Simulation summary

Q: What does HSE06 give for Y4C2SbP (P-6m2)?
A: The density of states within about 0.2 eV of the Fermi level is 0.248 states/eV per atom.